DFT results

| Formula | Symmetry | System | Method | Result |
|---|---|---|---|---|
| WRh4 | I4/mmm | - | HSE06 | lowest Γ-point phonon frequency excluding acoustic modes (imaginary reported as negative) 96.35 1/cm |
| Na2Li2CaP2 | R-3m | - | PBEsol | lowest Γ-point phonon frequency excluding acoustic modes (imaginary reported as negative) 134.3 1/cm; orientationally averaged electronic relative permittivity εr,∞ 7.802; long-wavelength refractive index n∞ averaged over polarisation directions 2.793 |
| Ti2ZnAl3 | P63/mmc | - | HSE06 | lowest Γ-point phonon frequency excluding acoustic modes (imaginary reported as negative) 87.87 1/cm |
| Mg2Zr2Ag | I4/mmm | - | r²SCAN | lowest Γ-point phonon frequency excluding acoustic modes (imaginary reported as negative) 76.68 1/cm |
| BaMn2Bi2 | I4/mmm | under 0.5 GPa | r²SCAN | lowest Γ-point phonon frequency excluding acoustic modes (imaginary reported as negative) 57.95 1/cm |
| Ba2CdH6 | P-3m1 | - | SevenNet-0 (machine-learned potential) | lowest Γ-point phonon frequency excluding acoustic modes (imaginary reported as negative) -204.2 1/cm |
| ordered Ge0.25Si0.75 | I-42d | -1.5% [100] uniaxial strain | LDA | lowest Γ-point phonon frequency excluding acoustic modes (imaginary reported as negative) 112.9 1/cm |
| NbMo3Se8 | P-6m2 | - | rVV10 | lowest Γ-point phonon frequency excluding acoustic modes (imaginary reported as negative) 15.80 1/cm |
| IrGe2 | Pnnm | - | HSE06 | lowest Γ-point phonon frequency excluding acoustic modes (imaginary reported as negative) 66.90 1/cm |
| MnPt5 | Cmmm | - | r²SCAN | lowest Γ-point phonon frequency excluding acoustic modes (imaginary reported as negative) 93.24 1/cm |
| Ga3Al2PAs4 | R3m | - | PBEsol0 | lowest Γ-point phonon frequency excluding acoustic modes (imaginary reported as negative) 49.29 1/cm |
| RhAlI6 | C2 | - | HSE06+D3 | lowest Γ-point phonon frequency excluding acoustic modes (imaginary reported as negative) 53.66 1/cm |
| BaMgAl | I4/mmm | -2% [110] uniaxial strain | PBEsol | lowest Γ-point phonon frequency excluding acoustic modes (imaginary reported as negative) 67.07 1/cm |
| CoIrGe2 | Pmn21 | +2% strain along the [010] axis, no transverse cell relaxation | PET-MAD-S 1.6 (machine-learned potential) | lowest Γ-point phonon frequency excluding acoustic modes (imaginary reported as negative) 88.64 1/cm |
| Mn3Ge | P63/mmc | - | PBEsol | lowest Γ-point phonon frequency excluding acoustic modes (imaginary reported as negative) 131.0 1/cm |
| B2NP | P-4m2 | - | PBEsol | lowest Γ-point phonon frequency excluding acoustic modes (imaginary reported as negative) 401.7 1/cm |
| PtPd5As | P4/mmm | - | PBEsol | lowest Γ-point phonon frequency excluding acoustic modes (imaginary reported as negative) 91.36 1/cm |
| CaAl2TiO6 | R-3 | - | PBEsol | lowest Γ-point phonon frequency excluding acoustic modes (imaginary reported as negative) 141.8 1/cm; orientationally averaged electronic relative permittivity εr,∞ 3.742; Tr(κL)/3 at room temperature 7.977 W/m·K; κL (⊥ c, 300 K) 9.810 W/m·K; direction-averaged lattice contribution to the thermal conductivity at room temperature with every element isotopically pure 8.026 W/m·K; long-wavelength refractive index n∞ averaged over polarisation directions 1.934 |
| Ru2AlNi | Pmm2 | - | PBEsol | lowest Γ-point phonon frequency excluding acoustic modes (imaginary reported as negative) 149.1 1/cm; electron-phonon coupling constant λ 0.286; mean free path of electrons at room temperature 6.823 nm |
| silicon(IV) sulfide (SiS2) | P3221 | under 1.5 GPa | HISS | lowest Γ-point phonon frequency excluding acoustic modes (imaginary reported as negative) 69.75 1/cm |
| HgSnN2 | I-42d | - | r²SCAN | lowest Γ-point phonon frequency excluding acoustic modes (imaginary reported as negative) 49.79 1/cm |
| ZrTiSe2Te2 | P3m1 | +1% uniaxial strain along [11-20] | rVV10 | lowest Γ-point phonon frequency excluding acoustic modes (imaginary reported as negative) 23.95 1/cm |
| In2GaAl2N5 | Imm2 | - | r²SCAN | lowest Γ-point phonon frequency excluding acoustic modes (imaginary reported as negative) 92.47 1/cm; Tr(κL)/3 at room temperature 81.87 W/m·K; direction-averaged lattice contribution to the thermal conductivity at room temperature with every element isotopically pure 83.83 W/m·K |
| BaRuNiGe2 | I-4m2 | - | PBEsol | lowest Γ-point phonon frequency excluding acoustic modes (imaginary reported as negative) 99.59 1/cm; basal-plane resistivity due to electron-phonon scattering at room temperature 37.63 μΩ cm; c-axis electron-phonon resistivity at room temperature 18.80 μΩ cm; electron-phonon coupling constant λ 0.222; mean free path of electrons at room temperature 9.806 nm |